| Formula | Space group | Theory | Remark | Net magnetic moment [μB/atom] |
|---|---|---|---|---|
| NbV2O7 | Pa-3 | r2SCAN | - | 0.08 |
| HfIn | Cmcm | PBEsol | - | 0.00 |
| C15 NbCr2 | Fd-3m | vdW-DF2 | - | 0.00 |
| Ta2FePd9 | P4/mmm | r2SCAN | - | 0.00 |
| AgAuZn2 | Fm-3m | r2SCAN | - | 0.00 |
| BiCdIrO6 | P-31c | r2SCAN | - | 0.00 |
| RbFeMo2O8 (rubidium iron molybdate) | P-3m1 | AM05 | in its own antiferromagnetic order | 0.00 |
| Li3NiCoMnO6 | C2 | HSE06 | in its own antiferromagnetic order | 0.00 |